Simulation summary

With r²SCAN+rVV10, we obtain for tetragonal Sr₂YbAsCl₃ (space group P4/mmm, tetragonal) a me* of 0.43 mₑ.

Calculations on Cs2CdZn2O4 (space group C2/m) with DFT-PBEsol yield a me* of 0.32 mₑ.

Calculations on NaGeP (space group R3m) with DFT-PBEsol yield a me* of 0.27 mₑ.

Calculations on orthorhombic Cs₂Li₄BiAs (space group Pmm2, orthorhombic) with r²SCAN+rVV10 yield a me* of 0.24 mₑ.